First-principles data

DFT (r2SCAN) gives orthorhombic Er4KGe4 (space group Pnma) a volume of the unit cell of 856.8 Å³ and a number of atoms in the cell of 36.

DFT (PBEsol) predicts that LiInO2 (space group R-3m) has a cell volume (hexagonal axes, Z = 3) of 130.6 Å³.

r2SCAN+rVV10 predicts that orthorhombic Al2Ba2Se5 (space group Pbca) has a volume of the conventional unit cell (Z = 8) of 2059 Å³ and a volume per atom of 28.60 Å³.

DFT (LDA) gives tetragonal GaZn2Y3 (space group P4/mmm) a cell volume (Z = 1) of 126.4 Å³.

DFT (r2SCAN) gives orthorhombic Zr4Ba3O11 (space group Cmmm) a volume of the conventional unit cell (36 atoms) of 527.8 Å³ and a volume per atom of 14.66 Å³.

PET-OMAD-S (machine-learned potential) gives A15 AuTa3 a unit-cell volume of 138.7 Å³ and a number of atoms in the cell of 8.

hybrid DFT (HSE06) gives Cs3Sc2Br9 (space group P63/mmc) a volume of the conventional unit cell (28 atoms) of 1065 Å³ and a volume per atom of 38.04 Å³.

vdW-DF-cx predicts that trigonal Nb2AgSe4 (space group P3m1) has a unit cell volume (Z = 1) of 145.5 Å³.

DFT (r2SCAN) gives cubic Au3Dy3Sb4 (space group I-43d) a unit cell volume (40 atoms) of 964.0 Å³ and a volume per atom of 24.10 Å³.

rev-vdW-DF2 gives triclinic Zr4N4AtI3 (space group P-1) a cell volume (Z = 2) of 590.0 Å³ and a volume per atom of 24.58 Å³.

EAM (force field) predicts that orthorhombic NiPdCoFe (space group Pmmm) has a unit cell volume (Z = 1) of 49.25 Å³.

DFT (PBEsol) gives CdF2 (space group P42/mnm) a conventional cell volume of 91.06 Å³, a number of atoms in the cell of 6 and a volume per atom of 15.18 Å³.

DFT (r2SCAN) gives tetragonal Ti2CoSi2 (space group P4/mbm) a unit cell volume (10 atoms) of 135.9 Å³.

DFT (r2SCAN) gives cubic VNi3Se4 (space group P-43m) a unit cell volume of 160.4 Å³, a number of atoms in the cell of 8 and a volume per atom of 20.05 Å³.

r2SCAN+D3(BJ) predicts that triclinic C8H20Cu2I2N4S4 (space group P-1) has a volume of the conventional unit cell (40 atoms) of 482.5 Å³.

PET-OMat-S (machine-learned potential) gives monoclinic niobium diarsenide (space group C2/m) a conventional cell volume (Z = 4) of 222.9 Å³.

DFT (r2SCAN) predicts that GdRu2 (space group P63/mmc) has a volume of the conventional unit cell (Z = 4) of 214.8 Å³ and a volume per atom of 17.90 Å³.

r2SCAN+rVV10 gives tetragonal Be2ZnS3 (space group P4_2/mnm) a unit cell volume of 398.2 Å³ and a number of formula units Z of 4.

SOGGA gives tetragonal Co2TmGe2 (space group I4/mmm) a volume of the conventional unit cell (10 atoms) of 150.3 Å³.

SevenNet-l3i5+D3(BJ) (machine-learned potential) predicts that rhombohedral SnSi4C5 (space group R3m) has a unit cell volume (hexagonal axes) of 341.4 Å³ and a number of atoms in the cell of 30.

PBEsol+D3(BJ) gives tetragonal CuBaPSe4 (space group I-4) a unit cell volume (Z = 2) of 380.2 Å³ and a volume per atom of 27.16 Å³.

DFT (PBEsol) gives orthorhombic Zn6Te5S (space group I222) a conventional cell volume of 571.5 Å³, a number of atoms in the cell of 24 and a volume per atom of 23.81 Å³.

DFT (r2SCAN) gives Ni2CrSe4 (space group Cm) a unit-cell volume of 251.4 Å³ and a number of atoms in the cell of 14.

DFT (r2SCAN) predicts that cubic OsNiTa6 (space group Pm-3) has a unit cell volume of 133.1 Å³ and a number of formula units Z of 1.